Calculated properties

| formula | space group | system | theory | remark | result |
|---|---|---|---|---|---|
| Hf2TlC MAX phase | - | - | HSE06+SOC | - | undoped Seebeck coefficient (a, 300 K) 2 μV/K; undoped Seebeck coefficient (a, 900 K) 10 μV/K; undoped Seebeck coefficient (c, 300 K) -13 μV/K; undoped Seebeck coefficient (c, 600 K) -18 μV/K; undoped Seebeck coefficient (c, 900 K) -23 μV/K |
| LiSO3F | C2/m | - | r2SCAN+rVV10 | - | shear modulus 10 GPa; Young's modulus 26 GPa |
| Li4GdOsO6 | C2 | - | r2SCAN | - | calculated band gap 1.56 eV |
| Sb2Te3 | C2/m | substitutional Zr on the Sb site, Wyckoff position 4i (0.24, 0, 0.68), at the chemical potential limit that most favours the defect | r2SCAN+rVV10 with HSE06 band edges | further charges may be stable | formation energy with Fermi level at valence band top (charge +1) 0.29 eV; formation energy with Fermi level at valence band top (charge -1) 1.27 eV; formation energy with Fermi level at valence band top (charge -2) 2.00 eV; formation energy with Fermi level at valence band top (charge -3) 2.74 eV |
| SmTb(PO4)2 | I-4m2 | - | r2SCAN | - | electron mass (in the ab plane) 1.7 m_e; electron mass (along c) 1.9 m_e |
| α-CdSO4 | - | - | r2SCAN+U, scaled to measurement | - | energy of Mn²⁺'s emission from r2SCAN+U 2.21 eV |
| La2Ge2S | R-3m | - | PBEsol | - | volume 23.8 Å³ per atom |
| Pd3C | R-3c | fixed Ni3C cell | MVS | - | density of states within about 0.2 eV of the Fermi level 0.345 states/eV per atom |